formula, symmetry, method, result
InAl3SbAs3, P1, DFT-r2SCAN, volume 25.7 Å³ per atom
Y2ScPtAu2In3, No. 38, DFT-r2SCAN, mean Bader basin volume (Y) 15.6 Å³; mean Bader basin volume (Sc) 12.2 Å³; mean Bader basin volume (Pt) 25.6 Å³; mean Bader basin volume (Au) 29.9 Å³; mean Bader basin volume (In) 22.0 Å³